crystal, space group, system, method, computed band gap [eV], lab value
Fe₃Ni₂, P4/mmm, +1.6% axial strain in the [100] direction, MGGAC, 0.00, -
C₁₉H₁₅NO₆S₄, P-1, pressurized to 0.5 GPa, DSH, 2.56, -
Rb₂BaCeS₄, Imma, -, HSE06, 1.96, -
C₁₁H₁₅N₅S, P-1, -, HSE06, 4.08, -
Li2MnV(P2O7)2, P1, -, HSE06, 2.11, -
Sr₃CaSi₄O₁₂, C2, -, r2SCAN, 5.31, -
Sc₄RhAu₂Ga, R-3m, -, HSE06, 0.00, -
MoReS₄, Pm, "2D slab, 2-layer stack", HSEsol, 0.82, -
Sc₂GaN₃, Immm, -, HSE06, 1.97, -
Bi₂MgO₆, P4₂/mnm, -, HSE06, 1.04, optical gap 1.8 eV (diffuse reflectance)
Rb₂Au₃Tl, Pmma, -, HSE06, 0.00, -
RhCo₃Ni₂Ga₆, I4/mmm, -, HISS, 0.00, -
AgAl₃, C2/c, in the CuAl₃ lattice, r²SCAN+SOC, 0.00, -
MnPd4Pt, C2/m, +3% biaxial strain in the (001) plane, mTASK, 0.00, -
TlMn(SeO₄)₂, C2/m, -, HSE06, 2.65, -
Li₇TaO₆, R3, -0.75% equibiaxial strain in (11-20), DD-RSH-CAM, 8.06, -